## IrB (P-6m2, hexagonal)
LDA results
unit cell volume (2 atoms): 21.15 Å³
volume per atom: 10.57 Å³

## PtCd2 (Fm-3m)
PBEsol results
unit cell volume (12 atoms): 251.6 Å³

## Tl<sub>2</sub>CuNiCl<sub>6</sub> (P4/mmm, tetragonal)
r2SCAN+U results
unit cell volume: 225.9 Å³
number of formula units Z: 1
volume per atom: 22.59 Å³

## Fe2MnGa (R-3m)
r2SCAN results
unit cell volume (hexagonal axes, 36 atoms): 460.1 Å³

## Mo2Ag2Cu (I4mm)
EAM (force field) results
remark: doubtful: it relaxed to a cell whose proportions differ from the given one's by over 8%
unit cell volume (10 atoms): 164.4 Å³

## AlGaP2 (P-4m2)
SevenNet-l3i5 (machine-learned potential) results
unit cell volume: 83.29 Å³
number of atoms in the cell: 4

## In<sub>2</sub>Si<sub>2</sub>O<sub>7</sub> (C2/m, monoclinic)
AM05 results
unit cell volume (22 atoms): 268.0 Å³

## KPdGe (P4/nmm)
r2SCAN results
unit cell volume (Z = 2): 152.7 Å³

## CsSc5Hf2Se6S6 (C2/m)
r2SCAN+rVV10 results
unit cell volume (40 atoms): 1073 Å³

## GeS<sub>2</sub> (Cc, monoclinic)
r2SCAN+rVV10 results
unit cell volume: 591.6 Å³
number of atoms in the cell: 24
volume per atom: 24.65 Å³

## WMg<sub>6</sub> (Fm-3m, cubic)
MS-PBEl results
unit cell volume: 619.8 Å³
number of formula units Z: 4

## ZnBe<sub>3</sub>P<sub>2</sub>N<sub>6</sub> (P1, triclinic)
r2SCAN results
unit cell volume: 101.3 Å³
number of formula units Z: 1

## Pd2AuZn3 (P4/mmm)
PBEsol results
unit cell volume: 85.59 Å³
number of atoms in the cell: 6
volume per atom: 14.27 Å³

## C<sub>16</sub>H<sub>11</sub>NOS<sub>2</sub> (P-1, triclinic)
r2SCAN+rVV10 results
unit cell volume (62 atoms): 649.8 Å³

## La<sub>3</sub>TiBi<sub>2</sub>O<sub>9</sub> (Cmmm, orthorhombic)
MACE-MPA-0 (machine-learned potential) results
unit cell volume (Z = 2): 467.3 Å³

## cubic Na<sub>3</sub>Bi
PBEsol results
unit cell volume: 439.0 Å³
number of atoms in the cell: 16

## C<sub>20</sub>H<sub>14</sub>O<sub>2</sub>S<sub>2</sub> (C2/c, monoclinic)
r2SCAN+rVV10 results
unit cell volume: 1555 Å³
number of formula units Z: 4

## NaCaHfNbO6 (F-43m)
PBEsol results
unit cell volume: 513.8 Å³
number of atoms in the cell: 40

## Pt<sub>2</sub>Ag<sub>3</sub> (R-3m, rhombohedral)
r2SCAN results
unit cell volume (hexagonal axes, 15 atoms): 242.7 Å³

## LiScPt (P2<sub>1</sub>/m, monoclinic)
r2SCAN results
unit cell volume: 102.0 Å³
number of formula units Z: 2
volume per atom: 16.99 Å³

## K<sub>17</sub>SrMg<sub>9</sub>OF<sub>35</sub> (I4mm, tetragonal)
r2SCAN+rVV10 results
unit cell volume (Z = 2): 1817 Å³

## CsCuS6 (P-1)
MS2 results
unit cell volume: 853.8 Å³
number of atoms in the cell: 32

## CGeSi<sub>10</sub> (Cm, monoclinic)
PBE results
unit cell volume (Z = 2): 450.6 Å³
volume per atom: 18.77 Å³

## Rb2HOBr (P21/m)
r2SCAN results
unit cell volume: 264.0 Å³
number of formula units Z: 2